Calculated properties

| Crystal | Symmetry | Method | Result |
|---|---|---|---|
| La2NiRh2 | Cmce | r²SCAN | volume of the unit cell (20 atoms) 412.8 Å³; volume per atom 20.64 Å³ |
| copper zinc silicon selenide | #31 | HSE06 | volume of the unit cell 344.5 Å³; number of atoms in the cell 16; volume per atom 21.53 Å³ |